Ni4VO4(PO4)F2 in Cc; Boltzmann equation in r2SCAN+U; share of the lattice thermal conductivity that is tunnelling between modes in r2SCAN+U at 300 K: 11 %; mean width of the phonons, as a share of their frequency, in r2SCAN+U at 300 K: 1.9 %